Formula, Space group, Method, Energy separation between the two highest valence bands [eV]
C16H34N6O4S2, "P-1, #2", r2SCAN+rVV10, 0.11
K2NaLiTe2, Ibam, r2SCAN+rVV10, 0.00